First-principles data

a learned potential, harmonic, on a structure that the potential relaxed and DFT didn't gives CrH₃Ta (space group P4/nmm) (element: H) an ω_upper/ω_lower of the lowest phonon gap (MLIP, 1 if none) of 4.51, an EZP (ML potential) of 156.6 meV per atom, a MLIP vibrational entropy S_vib at 298 K of 72.5 J/(mol K), a MLIP-predicted mean hydrogen phonon frequency of 1299 1/cm and a √⟨u²⟩ per Cartesian direction for H at T = 298 K (machine-learned force field) of 0.129 Å.
PET-OMAD, harmonic (on a structure that the potential relaxed and DFT didn't) predicts that InP₂RbS₆ (space group P312) (element: Rb) has an ω_upper/ω_lower of the lowest phonon gap (MLIP, 1 if none) of 1.06, an EZP (ML potential) of 42.7 meV per atom, a MLIP vibrational entropy S_vib at 298 K of 329 J/(mol K), a MLIP harmonic CV(298 K) of 217 J/(mol K), a MLIP-predicted mean rubidium phonon frequency of 59 1/cm and a √⟨u²⟩ per Cartesian direction for Rb at T = 298 K (machine-learned force field) of 0.193 Å.
a learned potential, harmonic, on a structure that the potential relaxed and DFT didn't gives CN₂Zn (space group C2/c) an ω_upper/ω_lower of the lowest phonon gap (MLIP, 1 if none) of 1.08, an EZP (ML potential) of 105.4 meV per atom and a MLIP vibrational entropy S_vib at 298 K of 74.0 J/(mol K).
a learned potential, harmonic, on a structure that the potential relaxed and DFT didn't gives CuLiS₂Tl₂ (space group P4̄m2) (element: Cu) an ω_upper/ω_lower of the lowest phonon gap (MLIP, 1 if none) of 1.21, an EZP (ML potential) of 29.9 meV per atom, a MLIP vibrational entropy S_vib at 298 K of 247.8 J/(mol K), a MLIP-predicted mean copper phonon frequency of 101 1/cm and a √⟨u²⟩ per Cartesian direction for Cu at T = 298 K (machine-learned force field) of 0.158 Å.
a learned potential, harmonic, on a structure that the potential relaxed and DFT didn't gives Mn₂Ti (space group R3̄m) an ω_upper/ω_lower of the lowest phonon gap (MLIP, 1 if none) of 1, an EZP (ML potential) of 39.4 meV per atom and a MLIP vibrational entropy S_vib at 298 K of 79.8 J/(mol K).
a learned potential, harmonic, on a structure that the potential relaxed and DFT didn't predicts that Re3SnAs4P2 (space group I4/mmm) (element: Sn) has an ω_upper/ω_lower of the lowest phonon gap (MLIP, 1 if none) of 1.04, an EZP (ML potential) of 39.3 meV per atom, a MLIP vibrational entropy S_vib at 298 K of 275 J/(mol K), a MLIP-predicted mean tin phonon frequency of 160 1/cm and a √⟨u²⟩ per Cartesian direction for Sn at T = 298 K (machine-learned force field) of 0.062 Å.
a learned potential, harmonic, on a structure that the potential relaxed and DFT didn't gives Al₂KNaSe₄ (space group I422) (element: Na) an ω_upper/ω_lower of the lowest phonon gap (MLIP, 1 if none) of 1.38, an EZP (ML potential) of 32.5 meV per atom, a MLIP vibrational entropy S_vib at 298 K of 288.0 J/(mol K), a MLIP-predicted mean sodium phonon frequency of 80 1/cm and a √⟨u²⟩ per Cartesian direction for Na at T = 298 K (machine-learned force field) of 0.330 Å.
PET-MAD, harmonic (on a structure that the potential relaxed and DFT didn't) predicts that Cs₂N₂SZn₃ (space group Cc) has an ω_upper/ω_lower of the lowest phonon gap (MLIP, 1 if none) of 1.34, an EZP (ML potential) of 41.2 meV per atom, a MLIP vibrational entropy S_vib at 298 K of 279.2 J/(mol K) and a MLIP harmonic CV(298 K) of 174.4 J/(mol K).
a learned potential, harmonic, on a structure that the potential relaxed and DFT didn't gives F₁₂Li₃NaZr₂ (space group I4₁/acd) (element: Na) an ω_upper/ω_lower of the lowest phonon gap (MLIP, 1 if none) of 1.4, an EZP (ML potential) of 54.5 meV per atom, a MLIP vibrational entropy S_vib at 298 K of 457 J/(mol K), a MLIP-predicted mean sodium phonon frequency of 144 1/cm and a √⟨u²⟩ per Cartesian direction for Na at T = 298 K (machine-learned force field) of 0.179 Å.
a learned potential, harmonic, on a structure that the potential relaxed and DFT didn't predicts that CdGeNa₂O₄ (space group I4̄2m) has an ω_upper/ω_lower of the lowest phonon gap (MLIP, 1 if none) of 1.35, an EZP (ML potential) of 62.4 meV per atom and a MLIP vibrational entropy S_vib at 298 K of 175.2 J/(mol K).
a learned potential, harmonic, on a structure that the potential relaxed and DFT didn't gives BaK₂O₈S₂ (space group R3̄m) an ω_upper/ω_lower of the lowest phonon gap (MLIP, 1 if none) of 1.89, an EZP (ML potential) of 82.7 meV per atom and a MLIP vibrational entropy S_vib at 298 K of 290 J/(mol K).
a learned potential, harmonic, on a structure that the potential relaxed and DFT didn't gives KP₂Pd₂Y (space group P6₃/mmc) an ω_upper/ω_lower of the lowest phonon gap (MLIP, 1 if none) of 1.65, an EZP (ML potential) of 30.7 meV per atom and a MLIP vibrational entropy S_vib at 298 K of 212.4 J/(mol K).
PET-OMat, harmonic, on a structure that the potential relaxed and DFT didn't predicts that AgNiO₆Pt₂ (space group Immm) has an ω_upper/ω_lower of the lowest phonon gap (MLIP, 1 if none) of 1, an EZP (ML potential) of 65.8 meV per atom and a MLIP vibrational entropy S_vib at 298 K of 197 J/(mol K).
PET-OMat, harmonic, on a structure that the potential relaxed and DFT didn't predicts that CoLaO₃ (space group P1̄) has an ω_upper/ω_lower of the lowest phonon gap (MLIP, 1 if none) of 1, an EZP (ML potential) of 50.4 meV per atom and a MLIP vibrational entropy S_vib at 298 K of 119.5 J/(mol K).
a learned potential, harmonic, on a structure that the potential relaxed and DFT didn't gives I₄TlV (space group P1̄) an ω_upper/ω_lower of the lowest phonon gap (MLIP, 1 if none) of 1.07, an EZP (ML potential) of 16.8 meV per atom and a MLIP vibrational entropy S_vib at 298 K of 312.6 J/(mol K).
PET-MAD, harmonic (on a structure that the potential relaxed and DFT didn't) gives RbPbF3 (space group Pnma) an ω_upper/ω_lower of the lowest phonon gap (MLIP, 1 if none) of 1, an EZP (ML potential) of 24.3 meV per atom, a MLIP vibrational entropy S_vib at 298 K of 213.0 J/(mol K) and a MLIP harmonic CV(298 K) of 119.0 J/(mol K).